Calculated properties

| compound | symmetry | system | theory | remark | result | measured |
|---|---|---|---|---|---|---|
| TePI | P3m1 | - | PET-MAD-S 1.6+D3(BJ) (machine-learned potential) | - | elastic constant C44 11.46 GPa; Poisson's ratio (Hill average) 0.249 | - |
| NaPuMoO4(SO4) | I-4 | - | DFT (r2SCAN) | - | electron density of states mass 2.3 m_e; effective density of conduction states at 300 K 8.7e+19 per cm³; distance to the next conduction band of its spin 0.23 eV; distance to the conduction bottom of the other spin 0.72 eV; hole mass 38 m_e; hole density of states mass 17 m_e | - |
| rhombohedral La8SbP3Te4 | R-3m | - | r²SCAN+rVV10 | - | colour CIELAB (L*) 59; colour CIELAB (a*) -4; colour CIELAB (b*) -3; colour CIELAB (C*) 5 | - |
| orthorhombic MgSiP2 (magnesium silicon phosphide) | Pna21 | mobile holes (h⁺) | HSE06+SOC | - | Seebeck coefficient at 600 K (doping 1e+18 per cm³) 578 μV/K; Seebeck coefficient at 600 K (doping 1e+19 per cm³) 382 μV/K; Seebeck coefficient at 600 K (doping 1e+20 per cm³) 209 μV/K; Seebeck coefficient at 600 K (doping 1e+21 per cm³) 119 μV/K | - |
| orthorhombic nickel aluminum germanide (Ni5Al3Ge2) | Cmcm | - | DFT (r2SCAN) | - | permittivity at 633 nm (ε1) -0.30; permittivity at 633 nm (ε2) 13 | - |
| Ba8PtSi2O14 | C2/m | - | DFT (r2SCAN) | - | elastic constant (C46) 3.8 GPa | - |
| KAu | Pm-3m | - | DFT (r2SCAN) | - | interband ε2 (3 eV) 11; interband ε2 (5 eV) 3.8 | - |
| trigonal lithium calcium oxide (Li2CaO) | P3m1 | non-spin-polarized | DFT (r2SCAN) | - | formation energy -1.53 eV per atom | - |
| SiP (silicon phosphide) | - | two-dimensional crystal, bilayer, 180° twist, P on top of Si | HSEsol | - | electron affinity 4.44 eV | - |
| rhombohedral lanthanum gallate | - | - | DFT (r2SCAN) | - | density 7.23 g/cm³; energy above competing phases -15 meV/atom; cohesive energy 6.02 eV/atom | LaGaO3 (perovskite, Pnma): density 7.208 g/cm³ (from unit-cell volume) |
| monoclinic SrPb2O2I2 | C2/m | under biaxial strain of +3% in the (001) plane | DD-r²SCANH+SOC | - | calculated smallest direct gap 3.854 eV | - |
| triclinic C12H18N2O3S | P-1 | - | r²SCAN+rVV10 | - | electrons per atom (filled shells, C 2p) 2.9; band centre from the valence band top (filled shells, C 2p) -4.23 eV; electrons per atom (filled shells, H 1s) 0.7; band centre from the valence band top (filled shells, H 1s) -4.98 eV; electrons per atom (filled shells, O 2p) 4.8; band centre from the valence band top (filled shells, O 2p) -2.98 eV | - |
| hexagonal Sc3Ni2PdSn3 intermetallic | P-62m | - | DFT (r2SCAN) | - | mean interband ε2 from 800 to 2500 nm 23 | - |
| Ta10Si6C | P-31m | - | vdW-DF-cx | - | calculated band gap 0.00 eV | - |
| Cu2IrAg | P4/mmm | - | PET-OMAD-S (machine-learned potential) | - | volume 13.3 Å³ per atom | - |
| hexagonal Sc4AuSiC2 | P-6m2 | - | DFT (r2SCAN) | - | formation energy -0.67 eV per atom | - |
| Mo3Pt gate on a-ZrO2 | - | - | DFT (r2SCAN) | a learned potential made the glass; this method failed a lab check: effective work function on HfO₂ | effective work function 4.166 eV | - |
| CsNa2PO4 | I-42m | - | PET-MAD-S 1.6 (machine-learned potential) | - | lowest optical phonon at the zone centre (negative if imaginary) 77.65 cm⁻¹ | - |
| Ba2V0.25Fe0.75O4 | P21/c | random alloy | r²SCAN+U | - | mixing energy -65.2 meV/atom; interaction parameter -2.433 eV per shared site; net spin moment 0.46 μB/atom; density 5.42 g/cm³; volume above Vegard's law 0.9 % | - |
| trigonal manganese selenide (Mn5Se8) | P-3m1 | - | DFT (r2SCAN) | - | bulk modulus 38 GPa | - |
| monoclinic tantalum vanadium oxide (TaVO4) | P2/c | - | hybrid DFT (HSE06) | - | sizes of the largest moments within atomic spheres (V) 1.54 μB | - |
| triclinic Cd16FeSi15N32 | P1 | - | hybrid DFT (HSE06) | - | calculated band gap 1.08 eV | - |
| orthorhombic strontium arsenide (Sr3As4) | Fdd2 | - | DD-RSH-CAM with spin-orbit coupling | - | calculated band gap 1.22 eV | - |
| orthorhombic titanium molybdenum boride (TiMoB2) | Amm2 | - | DFT (r2SCAN) | - | bulk modulus 276 GPa | - |